Simulation summary

- CCoLa2Li in P4/mmm: r2SCAN density 5.598 g cm⁻³, average distance from each atom to its closest neighbor 2.455 Å, lattice constant a 5.385 Å, unit-cell edge length c 3.639 Å, mean bond length between the Li site and its 22 nearest neighbours 3.739 Å
- BaAl4 in I4/mmm: r2SCAN density 3.44 g cm⁻³ [experiment: density 3.54 g/cm³ (X-ray density)]
- ordered KGeTa0.5Nb0.5O5 in P-1: r2SCAN density 5.07 g cm⁻³, decomposition energy ΔEd (compound minus competing phases) 19 meV atom⁻¹, cohesive energy 5.71 eV per atom
- AlO4Ti2 in Fd-3m: PBEsol density 4.40 g cm⁻³, decomposition energy ΔEd (compound minus competing phases) 96 meV atom⁻¹, density of states at the Fermi level 0.47 per eV per atom